Calculated properties

* ZrSrP2O8 [P-3m1, trigonal]: DFT-LDA unit cell volume 161.1 Å³, number of formula units Z 1
* ordered PtGe0.5Si0.5 [Pmn21, orthorhombic]: DFT (PBEsol) unit cell volume 124.2 Å³, number of atoms in the cell 8, volume per atom 15.53 Å³
* CdAgCsS2 [P2/c, monoclinic]: r2SCAN meta-GGA unit cell volume (Z = 2) 287.1 Å³
* AlInPSb [P21/m, monoclinic]: DFT (PBEsol) conventional cell volume 177.0 Å³, number of formula units Z 2